compound  symmetry  functional  result
Ta₄C₃O  Pm3̄m  PBEsol  unit cell volume (Z = 1) 87.26 Å³
Y₄Ga₂N  I4/mmm  r2SCAN  cell volume V (14 atoms) 326.2 Å³; volume per atom 23.30 Å³
Ba₄Ru₃O₁₀  Cmce  HSE06  unit cell volume 996.9 Å³; number of atoms in the cell 68; volume per atom 14.66 Å³
RbH₂I  Pmmn  PBEsol  unit cell volume (Z = 2) 264.4 Å³
Zn3Cu  P63/mmc  SOGGA  volume of the unit cell (Z = 2) 103.2 Å³
PdIn₂  Fm3̄m  r2SCAN  cell volume V 261.4 Å³; number of atoms in the cell 12
Li₆ThZr₂N₆  P3̄1m  r2SCAN  unit cell volume 165.8 Å³; number of atoms in the cell 15; volume per atom 11.05 Å³
CuO₂ (copper dioxide)  Cmcm  LDA  cell volume (Z = 4) 105.3 Å³
2H-gold  -  OFR2  unit cell volume 34.44 Å³; number of atoms in the cell 2
HfNb₂CN₂  I4mm  optB88-vdW  cell volume V 136.3 Å³; number of atoms in the cell 12; volume per atom 11.36 Å³
BaAlGe  P6̄m2  PBE  conventional cell volume (Z = 1) 86.07 Å³
K₈Sn₃SiO₁₂  Pm  PBEsol  conventional cell volume 397.8 Å³; number of formula units Z 1; volume per atom 16.58 Å³
Ag₄SbBi  F4̄3m  r2SCAN+SOC  conventional cell volume (24 atoms) 511.0 Å³
CaAgAu₄  F4̄3m  r2SCAN  unit cell volume 475.4 Å³; number of formula units Z 4; volume per atom 19.81 Å³
Mg₃Zn₅S₈  Pm  r2SCAN  volume of the unit cell 330.6 Å³; number of formula units Z 1
Ti(TeO₃)₂  P2₁  r2SCAN+rVV10  cell volume (Z = 2) 250.9 Å³
Ca₃O₂Se  P3̄m1  r2SCAN  cell volume V (6 atoms) 104.7 Å³
MnPt2AsF3  P-1  r2SCAN+rVV10  cell volume V 453.0 Å³; number of atoms in the cell 28
Ag2CdPbS3Te  Cm  PET-OMat-S (machine-learned potential)  unit cell volume (16 atoms) 449.8 Å³; volume per atom 28.11 Å³
GeSSe  C2  PET-OMAD-S (machine-learned potential)  unit cell volume 486.4 Å³; number of atoms in the cell 24; volume per atom 20.27 Å³
Zn₂InAl₃O₈  Cm  PBE  conventional cell volume 301.9 Å³; number of formula units Z 2
B1 barium monotelluride  -  PBE  unit cell volume 353.6 Å³; number of formula units Z 4; volume per atom 44.20 Å³
Hf5ZrS3  R3  LDA  conventional cell volume (hexagonal axes) 497.8 Å³; number of formula units Z 3
Ba6InGaO10  I-42m  r2SCAN  cell volume 638.8 Å³; number of formula units Z 2; volume per atom 17.74 Å³
CdHg₄S₅  R3m  PBEsol  unit-cell volume (hexagonal axes) 761.5 Å³; number of formula units Z 3
SnB₂TiO₆  R3̄  r2SCAN+rVV10  unit cell volume (hexagonal axes) 329.9 Å³; number of formula units Z 3
InGeTe₂  R3̄m  PET-OMat-S (machine-learned potential)  cell volume V (hexagonal axes) 345.9 Å³; number of atoms in the cell 12
Pt₃Ag₃SnSb  Pmm2  PBE  volume of the unit cell 145.5 Å³; number of atoms in the cell 8
FrAu₃S₂  P3̄m1  r2SCAN  volume of the unit cell (6 atoms) 185.5 Å³; volume per atom 30.91 Å³
TiS₅  Cmcm  rev-vdW-DF2  unit cell volume 483.8 Å³; number of formula units Z 4
Zn₂Pt₅Cu  I4/mmm  PBEsol  cell volume (Z = 2) 226.4 Å³
LaCuAl3  I4mm  r2SCAN  cell volume V (Z = 2) 196.0 Å³